Simulation summary

RbTlO2 (R-3m); r2SCAN meta-GGA; isochoric heat capacity (50 K) 28.8 J/(mol K); isochoric heat capacity (100 K) 54.0 J/(mol K); isochoric heat capacity (200 K) 80.0 J/(mol K); isochoric heat capacity (298 K) 89.6 J/(mol K); isochoric heat capacity (600 K) 96.8 J/(mol K); isochoric heat capacity (1000 K) 98.8 J/(mol K)
B2 YAl; DFT (PBEsol); mean linear thermal expansion coefficient at 300 K 12.51 10⁻⁶/K; mean Grüneisen parameter at 300 K 1.471; heat capacity at constant pressure at 300 K 47.94 J/(mol K); entropy at 298.15 K 64.90 J/(mol K)
amorphous Ti40Al35C25; r2SCAN meta-GGA (remark: a learned potential made the glass); vibrational entropy at 300 K 2.54 k_B per atom; zero-point energy 59.1 meV/atom
monoclinic Ba2 La1 O6 Sb1 (C2/m); r2SCAN meta-GGA; vibrational entropy (50 K) 30 J/(mol K); vibrational entropy (100 K) 90 J/(mol K); vibrational entropy (200 K) 191 J/(mol K); vibrational entropy (298 K) 269 J/(mol K); vibrational entropy (600 K) 426 J/(mol K); vibrational entropy (1000 K) 549 J/(mol K)
rhombohedral As2 Ni2 O8 Sr1 (R-3); r2SCAN+U; vibrational entropy (50 K) 22 J/(mol K); vibrational entropy (100 K) 73 J/(mol K); vibrational entropy (200 K) 177 J/(mol K); vibrational entropy (298 K) 264 J/(mol K); vibrational entropy (600 K) 455 J/(mol K); vibrational entropy (1000 K) 611 J/(mol K)
RuZn3 (Pm-3m); r2SCAN meta-GGA; energy above hull 0.0 meV/atom; cohesive energy 2.85 eV/atom; states at Fermi level 0.33 per eV per atom; unenhanced Sommerfeld coefficient 3.12 mJ/(mol K²); density 9.24 g/cm³
orthorhombic Al1 Ga2 Ge2 Ir1 Sc3 (Amm2); r2SCAN meta-GGA; energy above hull 0.0 meV/atom; cohesive energy 4.92 eV/atom; states at Fermi level 0.26 per eV per atom; unenhanced Sommerfeld coefficient 5.49 mJ/(mol K²); density 6.79 g/cm³; formation energy with spin-orbit coupling -0.888 eV/atom
monoclinic Sc5 Zr2 (C2/c); r2SCAN meta-GGA; energy above hull 15 meV/atom; cohesive energy 4.49 eV/atom; states at Fermi level 0.95 per eV per atom; unenhanced Sommerfeld coefficient 15.75 mJ/(mol K²); density 3.97 g/cm³
orthorhombic Ba(OH)₂·3H₂O (Pnma); r2SCAN+rVV10; vibrational entropy (50 K) 17 J/(mol K); vibrational entropy (100 K) 56 J/(mol K); vibrational entropy (200 K) 130 J/(mol K); vibrational entropy (298 K) 190 J/(mol K); vibrational entropy (600 K) 330 J/(mol K); vibrational entropy (1000 K) 459 J/(mol K)
TbPt2Sn (P63/mmc); r2SCAN meta-GGA (remark: 4f levels left out); energy above hull 0.0 meV/atom; states at Fermi level 0.45 per eV per atom; unenhanced Sommerfeld coefficient 4.20 mJ/(mol K²); density 13.72 g/cm³; formation energy with spin-orbit coupling -1.067 eV/atom
TiVFeCo (F-43m); PBEsol+DMFT (remark: doubtful: differences from other cells or methods may come from unequal k-meshes, smearings or other settings); electronic heat capacity coefficient γ 34.024 mJ/(mol K²)
monoclinic Au2 Pd3 Zn2 (C2/m); r2SCAN meta-GGA; energy above hull 63 meV/atom; cohesive energy 3.50 eV/atom; states at Fermi level 0.35 per eV per atom; unenhanced Sommerfeld coefficient 5.81 mJ/(mol K²); density 13.09 g/cm³; formation energy with spin-orbit coupling -0.345 eV/atom